Calculated properties

crystal, space group, method, remark, magnetic moment [μB/formula unit]
Li10 Mg3 N10 Zn7, Pmn21, r2SCAN, -, 0.00
O5 S1 Ti1, Cc, r²SCAN+rVV10, -, 0.00
I5 K2 Mn1, I4mm, r²SCAN+U+rVV10, -, 4.0
Ba1 O8 V3, Cm, r2SCAN, the magnetic order is undecided, 1.00
Hf2 N1 Sc1, P-3m1, r2SCAN, -, 0.00
Fe1 La2 O6 Sc1, P4/mmm, PBE, another spin order may be lower, 2.41
Co1 Cs2 F6 Rb1, P-1, PBE+U, another spin order may be lower, 4.0
C11 Hf19 P5 S4, P3m1, r2SCAN, -, 0.00
K3 Na1 P6, F222, r²SCAN+rVV10, -, 0.00
Co2 Fe1 Ni1, P4mm, PBEsol+SOC, another spin order may be lower, 6.30
Ir1 Rh1 Sc1 Si2, P4/nmm, PBEsol, -, 0.00
SmIO5, C2/c, HSE06, 4f moments left out, 0.00
B20 MnSi, P213, PBE, -, 0.95
Ir2BeZn, Fm-3m, r2SCAN, -, 0.00
Co1 Rh1, P-3m1, HISS, another spin order may be lower, 3.35
Co5 Pd2, C2/m, r²SCAN+rVV10, another spin order may be lower, 10.02